| Crystal | Space group | Functional | Result | experiment |
|---|---|---|---|---|
| MoRhIr6 | P-6m2 | r2SCAN | hull distance 53 meV atom⁻¹; E_coh 6.86 eV/atom; D(EF) 0.98 per eV per atom; bare Sommerfeld coefficient 18.56 mJ/(mol K²); theoretical density 19.67 g cm⁻³; formation enthalpy with spin-orbit coupling -0.137 eV/atom | - |
| orthorhombic HfPtZn | No. 63 | r2SCAN | hull distance 0.0 meV atom⁻¹; E_coh 5.41 eV/atom; D(EF) 0.39 per eV per atom; bare Sommerfeld coefficient 2.79 mJ/(mol K²); theoretical density 14.27 g cm⁻³; formation enthalpy with spin-orbit coupling -0.907 eV/atom | - |
| Mg2Ag3 | Fdd2 | r2SCAN | hull distance 24 meV atom⁻¹; E_coh 2.56 eV/atom; D(EF) 0.26 per eV per atom; bare Sommerfeld coefficient 3.10 mJ/(mol K²); theoretical density 6.92 g cm⁻³ | - |
| MgTiAuZn | F-43m | r2SCAN | hull distance 98 meV atom⁻¹; E_coh 3.17 eV/atom; D(EF) 0.52 per eV per atom; bare Sommerfeld coefficient 4.88 mJ/(mol K²); theoretical density 8.43 g cm⁻³; formation enthalpy with spin-orbit coupling -0.365 eV/atom | - |
| Pd6Ge2As | P-62m | r2SCAN | hull distance 5 meV atom⁻¹; E_coh 4.39 eV/atom; D(EF) 0.18 per eV per atom; bare Sommerfeld coefficient 3.78 mJ/(mol K²); theoretical density 10.43 g cm⁻³ | - |
| CaPb | P4/mmm | r2SCAN | hull distance 0.0 meV atom⁻¹; E_coh 3.11 eV/atom; D(EF) 0.33 per eV per atom; bare Sommerfeld coefficient 1.54 mJ/(mol K²); theoretical density 6.98 g cm⁻³; formation enthalpy with spin-orbit coupling -0.683 eV/atom | formation enthalpy = -119.66 kJ/mol (298 K) |
| orthorhombic Sc6MnCo2 | No. 71 | r2SCAN | hull distance 46 meV atom⁻¹; E_coh 4.20 eV/atom; D(EF) 0.90 per eV per atom; bare Sommerfeld coefficient 19.08 mJ/(mol K²); theoretical density 4.12 g cm⁻³ | - |
| triclinic Ir2Ga13 | No. 2 | r2SCAN | hull distance 92 meV atom⁻¹; E_coh 3.55 eV/atom; D(EF) 0.22 per eV per atom; bare Sommerfeld coefficient 8.0 mJ/(mol K²); theoretical density 8.16 g cm⁻³; formation enthalpy with spin-orbit coupling -0.138 eV/atom | - |
| tetragonal La2Ni3CuSi4 | No. 115 | r2SCAN | hull distance 7 meV atom⁻¹; E_coh 5.17 eV/atom; D(EF) 0.45 per eV per atom; bare Sommerfeld coefficient 10.6 mJ/(mol K²); theoretical density 6.42 g cm⁻³ | - |
| orthorhombic Y2GaSe | No. 63 | r2SCAN | hull distance 0.0 meV atom⁻¹; E_coh 4.84 eV/atom; D(EF) 0.39 per eV per atom; bare Sommerfeld coefficient 3.64 mJ/(mol K²); theoretical density 5.68 g cm⁻³ | - |
| CaBi3S6 | P21/m | r2SCAN+rVV10 | hull distance 101 meV atom⁻¹; E_coh 3.57 eV/atom; D(EF) 0.33 per eV per atom; bare Sommerfeld coefficient 7.7 mJ/(mol K²); theoretical density 5.69 g cm⁻³; formation enthalpy with spin-orbit coupling -0.638 eV/atom | - |
| Ta6RhPt5 | Immm | r2SCAN | hull distance 0.0 meV atom⁻¹; E_coh 7.47 eV/atom; D(EF) 0.53 per eV per atom; bare Sommerfeld coefficient 14.9 mJ/(mol K²); theoretical density 18.69 g cm⁻³; formation enthalpy with spin-orbit coupling -0.672 eV/atom | - |
| Pd2CuIn | I4/mmm | r2SCAN | hull distance 0.0 meV atom⁻¹; E_coh 4.07 eV/atom; D(EF) 0.24 per eV per atom; bare Sommerfeld coefficient 2.24 mJ/(mol K²); theoretical density 10.67 g cm⁻³ | - |
| tetragonal BaIr2Ga2 | No. 139 | r2SCAN | hull distance 69 meV atom⁻¹; E_coh 4.97 eV/atom; D(EF) 0.22 per eV per atom; bare Sommerfeld coefficient 2.55 mJ/(mol K²); theoretical density 10.68 g cm⁻³; formation enthalpy with spin-orbit coupling -0.558 eV/atom | - |
| monoclinic Au3Sn2Bi | No. 11 | r2SCAN | hull distance 45 meV atom⁻¹; E_coh 3.23 eV/atom; D(EF) 0.43 per eV per atom; bare Sommerfeld coefficient 6.18 mJ/(mol K²); theoretical density 12.02 g cm⁻³; formation enthalpy with spin-orbit coupling -0.037 eV/atom | - |
| monoclinic Ba3Mg7Pt4 | No. 12 | r2SCAN | hull distance 65 meV atom⁻¹; E_coh 3.53 eV/atom; D(EF) 0.41 per eV per atom; bare Sommerfeld coefficient 13.4 mJ/(mol K²); theoretical density 6.63 g cm⁻³; formation enthalpy with spin-orbit coupling -0.585 eV/atom | - |